With PBE, we obtain for DyPt2AlSi (P4/nmm, tetragonal) a unit cell volume of 179.3 Å³, a number of formula units Z of 2 and a volume per atom of 17.93 Å³.
Calculations on HgPt$_4$Sc$_5$ (P4/mmm) with PBEsol yield a unit cell volume (10 atoms) of 179.8 Å³.
With r2SCAN, we obtain for VNpPaO$_6$ (P$\bar{3}$1c) a unit cell volume (Z = 2) of 246.2 Å³.
Calculations on stannite-type CdCu$_2$SiTe$_4$ with PBEsol yield a unit cell volume (Z = 2) of 436.3 Å³.
With revTPSS, we obtain for BaAu2Te2 (I4/mmm) a unit cell volume (Z = 2) of 276.4 Å³.
Calculations on LaAlSe2 (Pmc21) with HSE06 yield a unit cell volume of 196.9 Å³ and a number of formula units Z of 2.
With HSE06, we obtain for cadmium(II) telluride (R3m) a unit cell volume (hexagonal axes) of 636.4 Å³ and a number of formula units Z of 9.
Calculations on Au$_2$YAl (Fm$\bar{3}$m) with PET-OMAD-S (machine-learned potential) yield a unit cell volume of 305.4 Å³ and a number of formula units Z of 4.
Calculations on In$_4$As$_3$Sb (Pmm2) with PET-MAD-S 1.6 (machine-learned potential) yield a unit cell volume of 239.4 Å³ and a number of formula units Z of 1.
With HSE06, we obtain for pyrite-type plumbic oxide a unit cell volume of 151.3 Å³ and a number of atoms in the cell of 12.
Calculations on HfScSe$_3$ (C2/m) with r2SCAN yield a unit cell volume (20 atoms) of 467.2 Å³.
With r2SCAN+rVV10, we obtain for C3H4N4Na2O7 (C2/c) a unit cell volume (160 atoms) of 1637 Å³ and a volume per atom of 10.23 Å³.